## Ca₃NiZn₂ (Pnma)
DFT (r2SCAN) results
ρλ along the worst axis: 30.5 ×10⁻¹⁶ Ω m²

## ScPd₃Ga₃ (R-3)
DFT (r2SCAN) results
ρλ along the worst axis: 29.4 ×10⁻¹⁶ Ω m²